zinc-blende MnSe (space group F-43m) | r²SCAN | net spin moment 0.0 Bohr magnetons per atom
KSr2AsO (space group P4/mmm) | rMS-RPBEl | formation energy per atom -1.4 eV per atom
Au2 K2 S4 Sn1 (space group P-1), antimony substitutional on tin (SbSn) | r²SCAN+rVV10 with HSE06 band edges | zero-phonon line for hole capture in charge state 0 1.41 eV | lattice relaxation energy for hole capture by the 0 charge state 0.62 eV | mean phonon energy Eph for capture of a hole by the 0 charge state 26 meV | HR factor S, lower limit (h⁺ capture, charge state 0) 23.9 | classical hole capture barrier from the configuration coordinate diagram (initial charge 0) 0.26 eV | Eem (radiative h⁺ capture, initial charge 0) 0.80 eV
Ba1 Mn2 P2 (space group I4/mmm) | r²SCAN | mean linear thermal expansion coefficient at 300 K within the full quasi-harmonic approximation (r2SCAN) 17.5 ppm/°C | fraction of the positive contribution to thermal expansion canceled by modes with negative Grüneisen parameters at 300 K (r2SCAN) 0.00 %
anti-bixbyite trimagnesium dinitride | r²SCAN | temperature derivative of the energy gap at 300 K -0.49 meV/K | zero-point renormalisation (ZPR) of Eg -335 meV | Eg(300 K) − Eg(static lattice) -405 meV | temperature-induced bandgap shift from 0 K to 300 K -70 meV | average electronic dielectric constant 4.90
Ca1 Ga2 O6 Sn1 (space group R3) | r²SCAN | main component Vzz of the EFG tensor at Ca 3.68 ×10²¹ V/m² | EFG asymmetry parameter η at the Ca site 0.00 | Ca quadrupolar coupling magnitude 3.63 MHz | highest-frequency Ca NQR line 0.779 MHz | main component Vzz of the EFG tensor at Sn 3.84 ×10²¹ V/m² | EFG asymmetry parameter η at the Sn site 0.00
Ag2 Cl3 K1 (space group Immm) | r²SCAN | electron effective mass m* 0.38 m_0
HfSiO4(101) (zircon structure)/Cr(110) interface | r²SCAN+rVV10 (remark: this method failed a lab check: a work of adhesion's change between two substrates) | work of interfacial separation per unit area 1.52 J/m² | metal–substrate work of adhesion Wa (not exceeding 2σ_metal) 1.52 J/m² | equilibrium contact angle 121 °
VBe12 (space group I4/mmm) | r²SCAN | shortest Be–Be distance 2.07 angstrom | nearest-neighbour bond length d(V–Be) 2.52 angstrom
TiTaB4 (space group Immm) | r²SCAN | occupation n_3d per Ti atom 2.9 | occupied Ti 3d band center relative to the Fermi level -3.66 eV | occupation n_5d per Ta atom 3.9 | occupied Ta 5d band center relative to the Fermi level -4.93 eV | occupation n_2p per B atom 2.5 | occupied B 2p band center relative to the Fermi level -6.22 eV
Ba3 La1 O9 Rh2 (space group P-3m1) | r²SCAN | Curie point temperature 322 K | T_ord (mean field) 610 K | TCW 610 K | energy span of the magnon dispersion 484 meV
Cr3 Cu2 Ge1 S8 (space group R-3m) | r²SCAN | nearest-neighbour bond length d(Cu–S) 2.26 angstrom | nearest-neighbour bond length d(Cr–S) 2.39 angstrom | nearest-neighbour bond length d(Ge–S) 2.42 angstrom